{"formula": "trigonal MgCdSeS", "sg": "P3m1", "xc": "r2SCAN+rVV10", "mean Mg on-site force constant [N/m]": 94, "mean Cd on-site force constant [N/m]": 103, "mean Se on-site force constant [N/m]": 128, "mean S on-site force constant [N/m]": 114}
{"formula": "monoclinic CaCu2Sn2", "sg": "C2/m", "xc": "r²SCAN", "mean Ca on-site force constant [N/m]": 42, "mean Cu on-site force constant [N/m]": 95, "mean Sn on-site force constant [N/m]": 104}
{"formula": "orthorhombic Dy2S3", "sg": "Pnma", "xc": "r²SCAN", "mean Dy on-site force constant [N/m]": 134, "mean S on-site force constant [N/m]": 117}
{"formula": "orthorhombic Zn2(SeO3)F2", "sg": "Pnma", "xc": "r²SCAN", "mean Zn on-site force constant [N/m]": 146, "mean Se on-site force constant [N/m]": 545, "mean O on-site force constant [N/m]": 237, "mean F on-site force constant [N/m]": 96}
{"formula": "WFeSi", "sg": "F-43m", "xc": "r²SCAN", "mean W on-site force constant [N/m]": 335, "mean Fe on-site force constant [N/m]": 331, "mean Si on-site force constant [N/m]": 203}
{"formula": "Ag2ScInS4", "sg": "I-4", "xc": "r²SCAN", "mean Ag on-site force constant [N/m]": 42, "mean Sc on-site force constant [N/m]": 175, "mean In on-site force constant [N/m]": 156, "mean S on-site force constant [N/m]": 124}
{"formula": "trigonal BaPtTeO6", "sg": "P312", "xc": "r²SCAN", "mean Ba on-site force constant [N/m]": 88, "mean Pt on-site force constant [N/m]": 698, "mean Te on-site force constant [N/m]": 683, "mean O on-site force constant [N/m]": 233}
{"formula": "hexagonal Cr3AlC2", "sg": "P63/mmc", "xc": "r²SCAN", "mean Cr on-site force constant [N/m]": 223, "mean Al on-site force constant [N/m]": 100, "mean C on-site force constant [N/m]": 256}